Crystal, Space group, Method, Remark, Transport spin polarization for the optimal current direction [%], Maximal altermagnetic spin-splitting energy [eV], Average altermagnetic (AM) splitting of opposite-spin bands [eV]
W₂MnCoB₂, #31, r2SCAN meta-GGA, not an altermagnet, 0.00, 0.00, 0.000
Ba₃Cr₂MnRu₃H₁₈, #9, r2SCAN meta-GGA, not an altermagnet, 0.00, 0.00, 0.000
Co₂Pd₃, #166, r2SCAN meta-GGA, not an altermagnet, 0.00, 0.00, 0.000